Ac<sub>2</sub>Fe<sub>2</sub>Ge<sub>2</sub>N (C2/m), recoil-free γ-ray resonance absorption by iron-57 / r2SCAN / isomer shift against α-iron (Fe): 0.23 mm/s / quadrupole splitting (Fe): 0.31 mm/s / field gradient Vzz (Fe): 1.84 ×10²¹ V/m² / field gradient's asymmetry (Fe): 0.21 / spin moment in atomic sphere (Fe): 2.53 μB